First-principles data

tetragonal SnWV (I4/mmm, tetragonal) | r2SCAN | DOS at the Fermi level (SOC included): 0.54 per eV per atom
ZrTeSe (C2/m) | r2SCAN+rVV10 | DOS at the Fermi level (SOC included): 0.07 per eV per atom
tetragonal PtMoHf2 (P4/mmm, tetragonal) | r2SCAN | DOS at the Fermi level (SOC included): 0.64 per eV per atom
orthorhombic Zn4Hf (Imma, orthorhombic) | r2SCAN | DOS at the Fermi level (SOC included): 0.41 per eV per atom | cohesive energy with SOC: 2.56 eV/atom
rhombohedral Hg2TeSe (R3m, rhombohedral) | r2SCAN+rVV10 | DOS at the Fermi level (SOC included): 0.01 per eV per atom
AuZnAl (Fddd) | r2SCAN | DOS at the Fermi level (SOC included): 0.31 per eV per atom
tetragonal Ir5FeMg2Si2 (P4/mbm, tetragonal) | r2SCAN | DOS at the Fermi level (SOC included): 0.26 per eV per atom | cohesive energy with SOC: 5.41 eV/atom
Ti6Sn2O (P-3m1) | r2SCAN | DOS at the Fermi level (SOC included): 0.75 per eV per atom
hexagonal AlAu2Sc (P63/mmc, hexagonal) | r2SCAN | DOS at the Fermi level (SOC included): 0.49 per eV per atom
Hf2Co2Al (Cmmm) | r2SCAN | DOS at the Fermi level (SOC included): 0.50 per eV per atom | cohesive energy with SOC: 5.32 eV/atom
monoclinic InNb3Ta (C2/m, monoclinic) | r2SCAN | DOS at the Fermi level (SOC included): 1.00 per eV per atom
hexagonal Pt3Ni2Y (P6/mmm, hexagonal) | r2SCAN | DOS at the Fermi level (SOC included): 0.80 per eV per atom | cohesive energy with SOC: 5.41 eV/atom
tetragonal ZnIrGe (P4/nmm, tetragonal) | r2SCAN | DOS at the Fermi level (SOC included): 0.29 per eV per atom
tetragonal BiCa8Sb5 (I-4, tetragonal) | r2SCAN+rVV10 | DOS at the Fermi level (SOC included): 0.49 per eV per atom
LiPaPt2P2 (P-3m1) | r2SCAN | DOS at the Fermi level (SOC included): 0.37 per eV per atom
trigonal In2Au2SrBa (P-3m1, trigonal) | r2SCAN | DOS at the Fermi level (SOC included): 0.77 per eV per atom
rhombohedral Zn12IrMg6 (R-3, rhombohedral) | r2SCAN | DOS at the Fermi level (SOC included): 0.29 per eV per atom | cohesive energy with SOC: 1.94 eV/atom
LiPaSe2 (R-3m) | r2SCAN | DOS at the Fermi level (SOC included): 0.68 per eV per atom
monoclinic IrRhLa4Te2 (P2/m, monoclinic) | r2SCAN+rVV10 | DOS at the Fermi level (SOC included): 0.67 per eV per atom
tetragonal Bi2RhSr (P4/nmm, tetragonal) | r2SCAN+rVV10 | DOS at the Fermi level (SOC included): 0.52 per eV per atom
U4P3Se (Pmmm) | r2SCAN | DOS at the Fermi level (SOC included): 0.70 per eV per atom
monoclinic CrFeRbTe3 (P21/m, monoclinic) | r2SCAN+rVV10 | DOS at the Fermi level (SOC included): 0.18 per eV per atom
tetragonal ZnCu2GeTe4 (I-4, tetragonal) | r2SCAN+rVV10 | DOS at the Fermi level (SOC included): 0.02 per eV per atom
monoclinic LiHg2N2O6 (C2/m, monoclinic) | r2SCAN | DOS at the Fermi level (SOC included): 0.04 per eV per atom
MgPdAgAu (F-43m) | r2SCAN | DOS at the Fermi level (SOC included): 0.32 per eV per atom
NbFeIrAl (F-43m) | r2SCAN | DOS at the Fermi level (SOC included): 0.31 per eV per atom | cohesive energy with SOC: 5.80 eV/atom
YHfZr2P4 (P2/m) | r2SCAN | DOS at the Fermi level (SOC included): 0.40 per eV per atom | cohesive energy with SOC: 5.90 eV/atom
orthorhombic Sn6Mn6Nd (Immm, orthorhombic) | r2SCAN (remark: 4f levels left out) | DOS at the Fermi level (SOC included): 0.60 per eV per atom
LaScPt2Al (I-4m2) | r2SCAN | DOS at the Fermi level (SOC included): 0.76 per eV per atom | cohesive energy with SOC: 5.52 eV/atom
trigonal Pb2Hg2SrBa (P3m1, trigonal) | r2SCAN | DOS at the Fermi level (SOC included): 0.13 per eV per atom
cubic HfCo2Ge (Fm-3m, cubic) | r2SCAN | DOS at the Fermi level (SOC included): 0.17 per eV per atom
tetragonal InPt6Fe (P4/mmm, tetragonal) | r2SCAN | DOS at the Fermi level (SOC included): 0.73 per eV per atom